DFT results

| formula | symmetry | functional | magnetic moment [μB per formula unit] |
|---|---|---|---|
| Ga$_2$Li$_6$Zn | R$\bar{3}$m | DFT-r2SCAN | 0.00 |